Simulation summary

compound	space group	case	functional	remark	result
intermetallic Ca47Sc2Al17	P1	-	r2SCAN	-	max. atomic moment 0.24 μ_B; magnetisation μ0M 0.00 T; absolute value of the spin polarization at EF 0.00 %; energy advantage of parallel spin alignment over the best alternative arrangement -6 meV per magnetic atom
CaSiAs2	I-42d	-	r2SCAN	-	Raman shift of the strongest line 143 cm^-1; % of total integrated Raman intensity in the dominant peak 24; scattering efficiency of the strongest Raman line 1100 ×10⁻⁹ per cm per sr; Raman efficiency (total) 4700 ×10⁻⁹ per cm per sr; average electronic dielectric constant 9.46
intermetallic AuIn	P21/m	neutral In vacancy, Au-rich limit, 24-atom supercell	PBEsol	doubtful: it relaxed to a cell whose proportions differ from the given one's by over 8%	defect formation energy 0.94 eV
LiInSnO4 (lithium indium tin oxide)	Imma	-	r2SCAN shifted to the HSE06 gap	-	n(0) 1.84; electronic dielectric constant 3.38; optical constant n at 589 nm 1.87; long-wavelength Δn 0.015; refractive-index anisotropy at 589 nm 0.016; Abbe number 36
Ba4Cr2TaS9 (barium chromium tantalum sulfide)	P321	-	r2SCAN	-	magnetisation μ0M 0.15 T
La3Mg7Pt4	C2/m	-	r2SCAN	-	volume-normalised absorption cross-section of a small spherical particle in water over 400–700 nm 24 μm²/μm³; volume-normalised absorption cross-section of a small spherical particle in water over 700–1350 nm 4.9 μm²/μm³
MnCuSi2 (manganese copper silicide)	P21	-	PBEsol+DMFT	-	max. long-lived d moment (PM state) 0.079 μ_B; largest unscreened (instantaneous) d-shell local moment 1.805 μ_B; quasiparticle mass renormalization 1.256
Rb2KTlF4 (rubidium potassium thallium fluoride)	P2/m	-	r2SCAN	-	zz component of the K electric-field-gradient tensor in its principal axis system 0.59 ×10²¹ V/m²; η of the EFG at K 0.14; K NQCC (absolute value) 0.855 MHz; K NQR frequency ν_NQR (highest line) 0.429 MHz; zz component of the Tl electric-field-gradient tensor in its principal axis system 2.24 ×10²¹ V/m²; η of the EFG at Tl 0.73
intermetallic Ba2Au4ZnGa3	P-4m2	-	r2SCAN	-	volume-normalised absorption cross-section of a small spherical particle in water over 400–700 nm 21 μm²/μm³; volume-normalised absorption cross-section of a small spherical particle in water over 700–1350 nm 4.9 μm²/μm³
intermetallic Mg6IrAu5	Cmmm	-	r2SCAN	-	L* value 90; a* 0.00; b* value 2; CIE 1976 a,b chroma 2
Hf2ZrC3 (hafnium zirconium carbide)	P-3m1	(10-10) surface plane, top layer a half-occupied layer of ZrC, then HfC	r2SCAN	-	outward relaxation of surface C atoms relative to the slab center -0.20 Å; outward relaxation of surface Zr atoms relative to the slab center -0.12 Å
glassy Si0.71P0.18Ca0.11Ox	-	-	r2SCAN+rVV10	a learned potential made the glass; this method failed its lab check; its conductivities tend to be low	thermal conductivity (Allen-Feldman, 100 K) 0.423 W/(m K); thermal conductivity (Allen-Feldman, 150 K) 0.574 W/(m K); thermal conductivity (Allen-Feldman, 200 K) 0.678 W/(m K); thermal conductivity (Allen-Feldman, 250 K) 0.753 W/(m K); thermal conductivity (Allen-Feldman, 400 K) 0.888 W/(m K); thermal conductivity (Allen-Feldman, 500 K) 0.939 W/(m K)
NaTiF5 (sodium titanium fluoride)	C2/c	-	r2SCAN shifted to the HSE06 gap	-	n(0) 1.49; electronic dielectric constant 2.21; optical constant n at 589 nm 1.50; long-wavelength Δn 0.112; refractive-index anisotropy at 589 nm 0.121; Abbe number 45
K4Y3NpSe8	R-3m	-	r2SCAN+rVV10	-	average Bader volume of K 21.3 Å^3; average Bader volume of Y 15.4 Å^3; average Bader volume of Np 22.0 Å^3; average Bader volume of Se 38.8 Å^3
ZnMnIn4Se8 (zinc manganese indium selenide)	P-4	-	r2SCAN+rVV10	-	elastic shear modulus 18.2 GPa; tensile modulus 46.7 GPa; Poisson ratio (ν) 0.28; mass density 5.28 g/cm³; B 36.1 GPa; universal anisotropy index (5G_V/GR + KV/KR − 6) 1.2
BiF3 (bismuth fluoride)	Pnma	-	GW (G₀W₀@r2SCAN)	-	calculated energy band gap 7.40 eV
GdIn16CrAs6Se36	P1	-	r2SCAN+rVV10	the magnetic order is undecided	magnetization M 0.17 μ_B/atom
Sr3VN3 (strontium vanadium nitride)	P63/m	-	r2SCAN + SOC	-	spin splitting ΔEVB 0.00 meV; spin-splitting coefficient αVB 0.00 eV Å; CB spin splitting 0.00 meV; conduction-band spin-splitting constant α 0.00 eV Å
YCu4Si2 (yttrium copper silicide)	Cmmm	-	r2SCAN	-	L* value 74; a* 4; b* value 2; CIE 1976 a,b chroma 5
Ca3Ge (calcium germanide)	P21/m	-	r2SCAN	-	η of the EFG at Ge 0.66
wurtzite-derived Mg2PN3	-	-	r2SCAN	-	NLO coefficient d_powder 1.07 pm/V; maximum SHG coefficient d for parallel pump and harmonic polarizations 1.46 pm/V; Miller's rule coefficient Δ 0.041 pm/V
SrV2F12 (strontium vanadium fluoride)	P-4m2	-	HSE06	-	calculated single-layer band gap 4.87 eV
Sr3Pd2Au2Ge4 (strontium palladium gold germanide)	Immm	-	r2SCAN	-	imaginary part of the interband dielectric function at 3 eV 7.5; imaginary part of the interband dielectric function at 5 eV 6.0
MnWO4 (manganese tungsten oxide)	I-4m2	-	r2SCAN	-	average spin moment per Mn atom including induced moments 4.9 μ_B
Bi2TiO5 (bismuth titanium oxide)	Cmc21	-	PBEsol	-	cell volume per atom 15.1 Å3/atom
C10H11N3O5	P-1	-	r2SCAN+rVV10 shifted to the HSE06 gap	-	photon energy hν at the 1 per micron onset of direct absorption 3.33 eV; calculated onset–gap separation (E_onset − E_gap) 0.07 eV; photon energy hν at the 10 per micron onset of direct absorption 3.96 eV; 589 nm absorption coefficient due to k-conserving transitions 0.00 per μm; limiting efficiency of a 0.5-micrometre-thick solar cell based on the direct absorption spectrum 2.0 %
Cs2NaVO4 (cesium sodium vanadium oxide)	P21/m	calculated at 300 K	r2SCAN	-	frequency below which phonons contribute 50% of κL 30 cm^-1; frequency below which phonons contribute 90% of κL 123 cm^-1
ZnTi6N4 (zinc titanium nitride)	Cmcm	(130) surface plane	r2SCAN	-	surface formation energy 1.75 J/m2
intermetallic LaCuGa4	Cmcm	-	r2SCAN	-	imaginary part of the interband dielectric function at 0.5 eV 128; imaginary part of the interband dielectric function at 0.75 eV 80; imaginary part of the interband dielectric function at 1 eV 54; imaginary part of the interband dielectric function at 1.25 eV 40; imaginary part of the interband dielectric function at 1.5 eV 33; imaginary part of the interband dielectric function at 2 eV 25
Mg4Ga5	C2/m	-	r2SCAN	-	volume-normalised absorption cross-section of a small spherical particle in water over 400–700 nm 6.4 μm²/μm³; volume-normalised absorption cross-section of a small spherical particle in water over 700–1350 nm 2.7 μm²/μm³
Ti3Ni2In3	P-62m	-	r2SCAN	-	C11 206 GPa; C12 77.8 GPa; C13 88.7 GPa; C33 185 GPa; C44 70.7 GPa
RaZnAsF	P4/nmm	-	r2SCAN	-	energy above the ground-state hull 0.0 meV/atom; E_coh 3.71 eV atom⁻¹; mass density 7.03 g/cm³; formation energy E_f calculated with spin–orbit coupling (SOC) -2.039 eV atom⁻¹